First-principles data

BaMg (space group P4/mmm) by MS1 → volume of the unit cell (2 atoms) 83.47 Å³
TlNpMoO6 (space group P-31c) by r2SCAN meta-GGA → volume of the conventional unit cell 314.8 Å³, number of atoms in the cell 18, volume per atom 17.49 Å³
Zn5Te2SSe2 (space group P1) by GGA-PBEsol → cell volume 237.3 Å³, number of formula units Z 1
cubic SrSnO3 (space group Pm-3m) by WC → unit cell volume (Z = 1) 68.21 Å³
HfTi3Ni2Si4 (space group Amm2) by r2SCAN meta-GGA → unit-cell volume 283.7 Å³, number of formula units Z 2
SrMg2InAl (space group I4mm) by r2SCAN meta-GGA → unit cell volume (Z = 2) 268.7 Å³, volume per atom 26.87 Å³
Ga7As6Sb (space group R3m) by PET-OMAD-S (machine-learned potential) → unit cell volume (hexagonal axes) 986.9 Å³, number of formula units Z 3
Ho3ScNb4C8 (space group R-3m) by r2SCAN meta-GGA → volume of the conventional unit cell (hexagonal axes, Z = 3) 613.0 Å³
AlIn7Ga4As12 (space group P1) by PET-OMat-S (machine-learned potential) → conventional cell volume (Z = 1) 650.6 Å³
ZnBeS2 (space group I-42d) by r2SCAN meta-GGA → cell volume V 268.8 Å³, number of atoms in the cell 16
BaAl4 (space group I4/mmm) by r2SCAN meta-GGA → unit cell volume (Z = 2) 236.3 Å³
C10H11NTe (space group P-1) by r²SCAN+D3(BJ) → unit cell volume (46 atoms) 479.3 Å³, volume per atom 10.42 Å³
RbBr (space group Pm-3m) by GGA-PBE → cell volume 74.53 Å³, number of formula units Z 1
Ga4AlP5 (space group R3m) by GGA-PBEsol → conventional cell volume (hexagonal axes) 604.8 Å³, number of formula units Z 3
Li2SrSnSe4 (space group I-42m) by GGA-PBE → cell volume V 418.2 Å³, number of atoms in the cell 16
CuAl3 (space group P4/mmm) by GGA-PBEsol → unit-cell volume (Z = 1) 58.77 Å³
Li6BN3 (space group R-3) by r2SCAN meta-GGA → cell volume V (hexagonal axes) 530.4 Å³, number of atoms in the cell 60
Eu5Nb4VO20 (space group I41/a) by r2SCAN meta-GGA → unit cell volume 1536 Å³, number of atoms in the cell 120, volume per atom 12.80 Å³
cubic AlN (space group F-43m) by SCAN+rVV10 → cell volume 82.87 Å³, number of atoms in the cell 8
Rb2Li2SSe (space group P4mm) by r2SCAN meta-GGA → unit cell volume 149.9 Å³, number of formula units Z 1, volume per atom 24.98 Å³
BiSb (space group R3m) by GGA-PBEsol → unit cell volume (hexagonal axes) 193.6 Å³, number of formula units Z 3, volume per atom 32.27 Å³
ordered Cd0.5Zn0.5S (space group P3m1) by DFT-LDA → volume of the unit cell 85.65 Å³, number of atoms in the cell 4
Cs3Al2GaBi3H3 (space group R3) by HSE06 hybrid DFT → cell volume (hexagonal axes, 36 atoms) 1093 Å³, volume per atom 30.37 Å³
Ag4Au2TaNbSe7S (space group Pm) by r²SCAN+SOC → volume of the unit cell 461.9 Å³, number of formula units Z 1
YRhNi (space group Imma) by MS0 → unit cell volume 194.4 Å³, number of atoms in the cell 12
ZrNb2C3 (space group P-3m1) by GGA-PBEsol → volume of the conventional unit cell 69.15 Å³, number of formula units Z 1
Bi2TeO6 (space group Aea2) by r2SCAN meta-GGA → conventional cell volume 485.1 Å³, number of formula units Z 4
CoRh3O8 (space group R-3m) by rVV10 → volume of the unit cell (hexagonal axes) 411.2 Å³, number of atoms in the cell 36
HfZrMoRh (space group P4mm) by r2SCAN meta-GGA → unit cell volume (4 atoms) 71.40 Å³, volume per atom 17.85 Å³
ordered CuS0.5Te0.5 (space group Cm) by GGA-PBEsol → unit cell volume 160.9 Å³, number of atoms in the cell 8
Sc3AsS2 (space group P-3m1) by GGA-PBEsol → unit cell volume (Z = 1) 107.7 Å³
Ag7S5 (space group C2/m) by r2SCAN meta-GGA → unit cell volume (24 atoms) 465.4 Å³